Calculated properties

Mg$_3$Pt$_2$Rh (P4/mmm, #123)
functional: PBEsol+DMFT
electronic heat capacity coefficient γ: 4.146 mJ/(mol K²)

Al$_6$Ga$_2$Mn (P$\bar{6}$2m, #189)
functional: PBEsol+DMFT
electronic heat capacity coefficient γ: 7.353 mJ/(mol K²)

MoS$_4$Sn (Amm2, #38)
functional: PBEsol+DMFT
electronic heat capacity coefficient γ: 5.256 mJ/(mol K²)

AsNiZn (P4/nmm, #129)
functional: PBEsol+DMFT
electronic heat capacity coefficient γ: 3.420 mJ/(mol K²)

Ni
functional: PBEsol+DMFT
electronic heat capacity coefficient γ: 21.87 mJ/(mol K²)
measured: Sommerfeld coefficient = 7.02 mJ/(mol K²) (low-temperature specific heat)

Co$_2$Ga$_2$Sc (I4/mmm, #139), at the lattice parameters of YCo$_2$Ga$_2$
functional: PBEsol+DMFT
electronic heat capacity coefficient γ: 8.585 mJ/(mol K²)

RuPt8 (I4/mmm)
functional: PBEsol+DMFT
electronic heat capacity coefficient γ: 47.718 mJ/(mol K²)

GaSiTi (Cmcm, #63)
functional: PBEsol+DMFT
electronic heat capacity coefficient γ: 4.191 mJ/(mol K²)

Mo$_4$TaW$_5$ (P4/mmm, #123), +3% (001) biaxial strain
functional: PBEsol+DMFT
electronic heat capacity coefficient γ: 12.68 mJ/(mol K²)

CoFeNiV (Pmmm, #47), at the lattice parameters of VRuCoNi
functional: PBEsol+DMFT
electronic heat capacity coefficient γ: 27.152 mJ/(mol K²)

BaO$_3$Ru (P6$_3$mc, #186), +1.5% (10$\bar{1}$0) biaxial strain
functional: PBEsol+DMFT
electronic heat capacity coefficient γ: 18.700 mJ/(mol K²)

TiPt2Si6 (P-3m1)
functional: PBEsol+DMFT
electronic heat capacity coefficient γ: 9.576 mJ/(mol K²)

Hf$_4$N$_5$Ti(110) surface (I4/m, #87), 14.9 Å thin film
functional: PBEsol+DMFT
electronic heat capacity coefficient γ: 11.55 mJ/(mol K²)

AuNiTe (F$\bar{4}$3m, #216)
functional: PBEsol+DMFT
electronic heat capacity coefficient γ: 4.761 mJ/(mol K²)

HfZrNiSi3 (Amm2), on the lattice of HfTiNiSi3
functional: PBEsol+DMFT
electronic heat capacity coefficient γ: 7.482 mJ/(mol K²)

Ti2CO (I41/amd), (110) surface, 6.0 Å film
functional: PBEsol+DMFT
electronic heat capacity coefficient γ: 7.464 mJ/(mol K²)

Pd$_3$Se$_4$ (C2/m, #12), -1.5% [100] uniaxial strain
functional: PBEsol+DMFT
electronic heat capacity coefficient γ: 7.427 mJ/(mol K²)

NiSi$_2$ (Pnnm, #58)
functional: PBEsol+DMFT
electronic heat capacity coefficient γ: 2.421 mJ/(mol K²)

B$_3$Hf$_2$Nb$_2$ (C2/m, #12)
functional: PBEsol+DMFT
electronic heat capacity coefficient γ: 6.811 mJ/(mol K²)

TiAg3 (P63/mmc), +2% biaxial strain in the (0001) plane
functional: PBEsol+DMFT
electronic heat capacity coefficient γ: 20.540 mJ/(mol K²)

Al$_3$CoSn$_2$Zr$_3$(10$\bar{1}$0) surface (P$\bar{6}$2m, #189), 12.1 Å thin film
functional: PBEsol+DMFT
electronic heat capacity coefficient γ: 16.857 mJ/(mol K²)

Co4Ni3Ru (P2/m)
functional: PBEsol+DMFT
electronic heat capacity coefficient γ: 112.08 mJ/(mol K²)

Cu$_2$V (P6/mmm, #191)
functional: PBEsol+DMFT
electronic heat capacity coefficient γ: 4.038 mJ/(mol K²)

HfS$_8$TaV$_2$ (P2/m, #10), atomically thin sheet, 2 monolayers
functional: PBEsol+DMFT
electronic heat capacity coefficient γ: 58.87 mJ/(mol K²)